Computed values

| formula | symmetry | system | functional | remark | result |
|---|---|---|---|---|---|
| Pd6Cu3AgSb2 | Cm | - | HSE | - | formation enthalpy -0.4 eV per atom |
| tetragonal sodium thiophosphate | P-42_1c | - | r²SCAN | - | frequency of the most intense Raman mode 412 cm^-1; area % of the strongest Raman peak 49; Raman efficiency (strongest line) 480 ×10⁻⁹ per cm per sr; total Raman scattering efficiency 970 ×10⁻⁹ per cm per sr; mean optical dielectric constant 3.86 |
| Re3P4 | P-1 | iron substituting for rhenium (11-fold site), on 1 of 15 sublattice sites | GGA-PBEsol | - | density of states within about 0.4 eV of the Fermi energy 0.420 states/eV per atom |
| Zr2AlSi | Pmmn | - | r²SCAN | - | unscreened intraband plasma energy 3.52 eV; lowest unscreened intraband plasma energy over electric-field directions 2.82 eV; energy of the lowest plasmon mode 16.84 eV; percentage of solar radiation absorbed by an opaque slab 49 %; daylight transmission at 10 nm thickness 25 %; hyperbolic bandwidth 0.00 eV |
| MnPd2Zn | I4/mmm | - | r²SCAN | - | density of states at the Fermi level 0.15 per eV per atom |
| Ni6CuSb | P-6m2 | - | r²SCAN | - | Fermi-level DOS projected onto Ni 3d orbitals (per eV per Ni atom) 0.88; Fermi-level DOS projected onto Cu 3d orbitals (per eV per Cu atom) 0.24; Fermi-level DOS projected onto Sb 5s orbitals (per eV per Sb atom) 0.048; Fermi-level DOS projected onto Sb 5p orbitals (per eV per Sb atom) 0.17 |
| magnesium thioaluminate | P-42m | - | HSE06+BSE | - | binding energy Eb of the lowest-energy direct exciton 0.380 eV; n_BSE(589 nm) 2.238 |
| β-KBiS2 (10-14)/tetragonal AlInP2 (100) [zincblende (110)] junction | - | - | r2SCAN+rVV10 | - | work of separation (WoS) 0.84 J/m2; minimum interfacial distance 2.31 Å; interfacial dipole shift -1.76 eV |
| Ca4TiN4 | P-1 | - | r2SCAN+SOC | - | energy separation of the spin-split valence bands 0.00 meV; linear-in-k valence-band spin-splitting parameter 0.00 eV Å; spin splitting ΔCB 0.00 meV; coefficient α of the linear-in-k spin splitting in the conduction band 0.00 eV Å |
| SmMo2SbO9 | C2/c | - | r²SCAN | - | C46 0.8 GPa |
| NaCuGaF6 | C2/c | - | r2SCAN+U | - | formation energy relative to the convex hull 10 meV atom⁻¹; ρ 4.00 g/cm³ |
| K2SmTbO4 | P2/m | - | HSE | 4f levels left out | calculated smallest direct band-gap energy Eg,dir 5.35 eV |
| Zr3C2 | P4/mbm | same cell size and shape as Zr3B2 | r2SCAN+SOC | - | density of states within about 0.2 eV of the Fermi energy 0.691 states/eV per atom |
| RbAu(IO3)4 | C2 | - | r²SCAN | - | C46 -1.3 GPa |
| Ta2Co | I4/mcm | (101) surface, ending in Ta over Co | r²SCAN | - | γ_surf 3.0 J/m2 |
| Na2SrMnCl6 | R3 | - | r2SCAN+U+rVV10 | - | formation enthalpy -2.1 eV per atom |
| ScHfMn4 | F-43m | - | r²SCAN | - | free-carrier plasma frequency 2.99 eV; Fermi velocity vF (rms) 2.95 ×10⁵ m/s; product of electrical resistivity ρ and carrier mean free path λ 17.0 ×10⁻¹⁶ Ω m² |
| a-O66.67Hf33.33 | - | phosphorus substituting for oxygen | HSE | this method failed its lab check; a learned potential made the glass | σ[ε(+1/0)] over sites, level referenced to the VBM 0.51 eV; σ[ε(0/-1)] over sites, level referenced to the VBM 0.33 eV; σ[ε(+1/-1)] over sites, level referenced to the VBM 0.39 eV |
| Sr3Pd4Sn7 | C2/m | - | r²SCAN | - | formation enthalpy -0.6 eV per atom |
| TlHgAuTe2 | P2/c | - | r2SCAN+rVV10 | - | shortest Au–Te distance 2.62 Å; shortest Hg–Te distance 2.87 Å; shortest Tl–Au distance 3.06 Å |
| CdPt3O6 | Cmmm | - | r²SCAN | - | B0 220 GPa |
| CdCl2-type nickel iodide | R-3m | - | r2SCAN+U+rVV10 | - | Ni-site Vzz 0.49 ×10²¹ V/m²; EFG asymmetry parameter η at the Ni site 0.00; abs(CQ) for Ni 1.94 MHz; Ni NQR frequency ν_NQR (highest line) 0.969 MHz; I-site Vzz -7.87 ×10²¹ V/m²; EFG asymmetry parameter η at the I site 0.00 |
| Ti3VGa2C2 | P3m1 | - | r²SCAN | metallic, and in good metals electrons carry most of the heat | Wiedemann–Franz electronic thermal conductivity at 300 K 23 W m⁻¹ K⁻¹; bulk-to-shear modulus ratio 1.36; longitudinal sound velocity 7.42 km/s; transverse sound velocity 4.52 km/s; vm 5.00 km/s; Debye temperature TD 631 K; minimal lattice thermal conductivity (k_min) 1.6 W m⁻¹ K⁻¹ |
| MgCdS2 | P-4m2 | - | r²SCAN | - | calculated band gap 2.6 eV |